Simulation summary

r2SCAN meta-GGA gives the scandium platinum nickel germanide ScPtNiGe2 in I-4m2 a density of states within about 0.2 eV of the Fermi energy of 0.730 states/eV per atom.
DFT (PBEsol) gives Pd2GeSi in Pmma a density of states within about 0.2 eV of the Fermi energy of 0.245 states/eV per atom.
HSE06 hybrid DFT gives V3Au intermetallic in Cmmm a density of states within about 0.2 eV of the Fermi energy of 0.754 states/eV per atom and an average Fermi velocity of 3.238 10⁵ m/s.
DFT (PBEsol) gives Ti2Co intermetallic in I4/mmm (+1.2% uniaxial deformation along [110]) a density of states within about 0.2 eV of the Fermi energy of 0.894 states/eV per atom, an average Fermi velocity of 2.755 10⁵ m/s, a spin polarization near E_F of 4.93 %, a highest spin moment of any atom of 0.319 μ_B, an energy difference ΔE with respect to the unstrained lattice of 1.041 meV/atom and a uniaxial stress (tension positive) of 2.033 GPa.
r2SCAN meta-GGA gives Pd4Ag3Sn2 intermetallic in C2/m (lattice fixed to that of Pd4Cu3Sn2) (remark: doubtful) a density of states within about 0.2 eV of the Fermi energy of 0.237 states/eV per atom.
DFT-LDA predicts that the iridium germanide IrGe in Pnma (lattice fixed to that of IrSi) has a density of states within about 0.2 eV of the Fermi energy of 0.454 states/eV per atom.
DFT (PBEsol) gives the indium gold antimonide In3Au2Sb5 in C2/m (lattice fixed to that of In3Ga2Sb5) a density of states within about 0.2 eV of the Fermi energy of 0.505 states/eV per atom.
MVS predicts that TaRu8 intermetallic in I4/mmm has a density of states within about 0.2 eV of the Fermi energy of 1.124 states/eV per atom.
r2SCAN meta-GGA predicts that a (100) slab of SrScPd2Al intermetallic in I-4m2 (4.3 Å thick film) has a density of states within about 0.2 eV of the Fermi energy of 0.843 states/eV per atom.
r2SCAN meta-GGA predicts that a (110) slab of Sc5Al3 intermetallic in P4/mmm (8.8 Å thick film) has a density of states within about 0.2 eV of the Fermi energy of 1.112 states/eV per atom.
DFT-LDA gives Ca3Al4Ga2 intermetallic in P-62m (remark: doubtful) a density of states within about 0.2 eV of the Fermi energy of 0.390 states/eV per atom.
optPBE-vdW predicts that NaLaYAg intermetallic in P4mm has a density of states within about 0.2 eV of the Fermi energy of 1.020 states/eV per atom.